When La2 Mn1 O2 Se2 (Ibam) is calculated with r2SCAN, the maximum magnetic moment on an individual atom is 4.06 μ_B, the saturation magnetization is 0.00 T and the energy of the lowest non-ferromagnetic order relative to the ferromagnetic state is -251 meV per magnetic atom. We ran HSE06 on Co1 Ni1 O2 (R-3m) and found that its maximum magnetic moment on an individual atom is 2.60 μ_B, its saturation magnetization is 0.31 T and its energy of the lowest non-ferromagnetic order relative to the ferromagnetic state is -83 meV per magnetic atom. When La1 O3 Tc1 (Pnma) is calculated with r2SCAN, the maximum magnetic moment on an individual atom is 1.12 μ_B, the saturation magnetization is 0.00 T and the energy of the lowest non-ferromagnetic order relative to the ferromagnetic state is -33 meV per magnetic atom. When cubic perovskite RbVF3 is calculated with PBE, the maximum magnetic moment on an individual atom is 2.23 μ_B, the saturation magnetization is 0.00 T and the energy of the lowest non-ferromagnetic order relative to the ferromagnetic state is -55 meV per magnetic atom. We ran r2SCAN on Ga2 Mn2 Mo1 (I4/mmm) and found that its maximum magnetic moment on an individual atom is 3.54 μ_B, its saturation magnetization is 0.00 T, its absolute DOS spin polarization at EF is 0.0 % and its energy of the lowest non-ferromagnetic order relative to the ferromagnetic state is -38 meV per magnetic atom. When Mn3CrO6 (P1) is calculated with r2SCAN+U (remark: the magnetic order is undecided), the maximum magnetic moment on an individual atom is 3.33 μ_B, the saturation magnetization is 0.00 T and the energy of the lowest non-ferromagnetic order relative to the ferromagnetic state is -10 meV per magnetic atom. We ran r2SCAN+rVV10 on FeCrO2(OH)2 (Pm) and found that its maximum magnetic moment on an individual atom is 3.83 μ_B, its saturation magnetization is 0.37 T and its energy of the lowest non-ferromagnetic order relative to the ferromagnetic state is -139 meV per magnetic atom. When Ba1 Fe1 O2 (C2/c) is calculated with r2SCAN+U (remark: the magnetic order is undecided), the maximum magnetic moment on an individual atom is 3.27 μ_B, the saturation magnetization is 0.23 T and the energy of the lowest non-ferromagnetic order relative to the ferromagnetic state is -46 meV per magnetic atom. When Br6 Cs2 Eu1 Na1 (Fm-3m) is calculated with PBE, the maximum magnetic moment on an individual atom is 6.31 μ_B, the saturation magnetization is 0.18 T, the absolute DOS spin polarization at EF is 100 % and the energy of the lowest non-ferromagnetic order relative to the ferromagnetic state is 14 meV per magnetic atom. We ran r2SCAN on Ba2 O7 Ru2 (C2) and found that its maximum magnetic moment on an individual atom is 1.27 μ_B, its saturation magnetization is 0.00 T and its energy of the lowest non-ferromagnetic order relative to the ferromagnetic state is -243 meV per magnetic atom. We ran r2SCAN+U on Ba2 F12 Na2 V3 (R3) (remark: the magnetic order is undecided) and found that its maximum magnetic moment on an individual atom is 2.22 μ_B, its saturation magnetization is 0.12 T and its energy of the lowest non-ferromagnetic order relative to the ferromagnetic state is -120.3 meV per magnetic atom. When Ti3O4 (Fd-3m) is calculated with r2SCAN, the maximum magnetic moment on an individual atom is 0.80 μ_B, the saturation magnetization is 0.00 T, the absolute DOS spin polarization at EF is 0.0 % and the energy of the lowest non-ferromagnetic order relative to the ferromagnetic state is -62 meV per magnetic atom. When B4 Be1 Co2 Fe2 (Immm) is calculated with r2SCAN, the maximum magnetic moment on an individual atom is 2.21 μ_B, the saturation magnetization is 0.00 T, the absolute DOS spin polarization at EF is 0.0 % and the energy of the lowest non-ferromagnetic order relative to the ferromagnetic state is -50.4 meV per magnetic atom. We ran PBE on Na2Cr2GeO6 (C2) and found that its maximum magnetic moment on an individual atom is 2.33 μ_B, its saturation magnetization is 0.00 T and its energy of the lowest non-ferromagnetic order relative to the ferromagnetic state is -62 meV per magnetic atom. When L21 Rh2HfIn is calculated with r2SCAN (remark: the magnetic order is undecided), the maximum magnetic moment on an individual atom is 0.23 μ_B, the saturation magnetization is 0.08 T, the absolute DOS spin polarization at EF is 5 % and the energy of the lowest non-ferromagnetic order relative to the ferromagnetic state is 3 meV per magnetic atom. We ran r2SCAN on H11 Sc3 V1 (P4/mmm) and found that its maximum magnetic moment on an individual atom is 1.48 μ_B, its saturation magnetization is 0.00 T, its absolute DOS spin polarization at EF is 0.0 % and its energy of the lowest non-ferromagnetic order relative to the ferromagnetic state is -169 meV per magnetic atom.